DFT results

tetragonal LaY₂Ag intermetallic in P4/mmm, No. 123
functional: r²SCAN
log moment slope with log volume: 0.36
hydrostatic bulk modulus: 43.6 GPa

tetragonal silver magnesium tin sulfide Ag₂MgSnS₄ in P4̄2m, No. 111, N_S center, growth conditions most conducive to defect formation
functional: r2SCAN with HSE06 band edges
formation energy with Fermi level in mid gap: 3.44 eV

monoclinic calcium vanadium oxide CaV₂O₆ in C2/m, No. 12, F_O center, 4i site at (0.09, 0, 0.73)
functional: r2SCAN with HSE06 band edges
remark: further charges may be stable
emission width at 300 K (hole capture at charge 0): 0.64 eV

trigonal CoAuIn₃ intermetallic in P3m1, No. 156, (112̄0) slab, 9.0 Å thick
functional: PBEsol
work function: 4.4 eV

rhombohedral indium hafnium oxide In₄Hf₃O₁₂ in R3, No. 146
functional: r²SCAN
shear modulus: 76 GPa
Young's modulus: 202 GPa

hexagonal tantalum sulfide Ta₂S₃ in P6₃22, No. 182
functional: r²SCAN
vibrational free energy (50 K): 47 meV/atom
vibrational free energy (100 K): 45 meV/atom
vibrational free energy (200 K): 33 meV/atom
vibrational free energy (298 K): 12 meV/atom
vibrational free energy (600 K): -94 meV/atom
vibrational free energy (1000 K): -291 meV/atom

tetragonal FePd₆Cu intermetallic in P4/mmm, No. 123
functional: r²SCAN
bulk modulus: 181 GPa

LiBaGaAl2N4 in P42/m
functional: r2SCAN+U ΔSCF, scaled to measurement
estimated energy of Ce³⁺'s lowest 4f-5d absorption: 2.20 eV

tetragonal Ca₂Ag₅Zn₂Al intermetallic in P4/mbm, No. 127
functional: r²SCAN
width of hyperbolic range: 0.00 eV
mean interband ε2 from 800 to 2500 nm: 46

monoclinic C₂H₆Ag₂N₁₂ in C2/c, No. 15, electron carriers
functional: HSE06 with spin–orbit coupling
remark: The electrons are so heavy that they may hop rather than move in bands, which the calculation assumes
Seebeck coefficient at 600 K (doping 1e+18 per cm³): -770 μV/K
Seebeck coefficient at 600 K (doping 1e+19 per cm³): -572 μV/K
Seebeck coefficient at 600 K (doping 1e+20 per cm³): -372 μV/K
Seebeck coefficient at 600 K (doping 1e+21 per cm³): -165 μV/K

Ca6SnSiNF in F-43m
functional: vdW-DF3-opt1
energy of formation: -1.3 eV per atom

orthorhombic indium gallium arsenide In₅GaAs₆ in C222, No. 21
functional: r²SCAN
lowest optical phonon at the zone centre (negative if imaginary): 52.88 cm⁻¹
mean lattice thermal conductivity at 300 K: 15.92 W/(m K)
mean lattice thermal conductivity at 300 K with a single isotope of each element: 15.95 W/(m K)

FeB-type ThSi
functional: r²SCAN
unscreened plasma energy of free electrons: 2.85 eV
least unscreened plasma energy over polarisations: 2.53 eV
lowest plasmon: 14.99 eV
plasmonic quality −ε1/ε2 at 633 nm: 0.11
sunlight absorbed by an opaque piece: 40 %
daylight through a 10 nm film: 24 %

orthorhombic ruthenium bromide RuBr₃ in Pmmn, No. 59, free holes
functional: r2SCAN with spin–orbit coupling
remark: The undoped crystal's own electrons and holes change the coefficient by 10 μV/K or more up to 10²⁰ per cm³ at 300 K, up to 10²¹ at 600 K and up to 10²¹ at 900 K, and the second set's often at heavier doping and lower temperature too. Those values, of which some even have their sign reversed, hang on the gap, and on giving electrons and holes the same relaxation time. r2SCAN usually makes a gap too narrow. HSE06 gives these bands a gap of 1.11 eV; The holes are so heavy that they may hop rather than move in bands, which the calculation assumes
Seebeck coefficient at 300 K (doping 1e+18 per cm³): -180 μV/K
Seebeck coefficient at 300 K (doping 1e+19 per cm³): -112 μV/K
Seebeck coefficient at 300 K (doping 1e+20 per cm³): 270 μV/K
Seebeck coefficient at 300 K (doping 1e+21 per cm³): 172 μV/K

orthorhombic barium gadolinium indium telluride Ba₂GdInTe₅ in Cmc2₁, No. 36
functional: RPBE
spin moment of Gd: 6.91 μB

orthorhombic YbCO₃ in Pmmn, No. 59
functional: r²SCAN
energy of formation: -2.2 eV per atom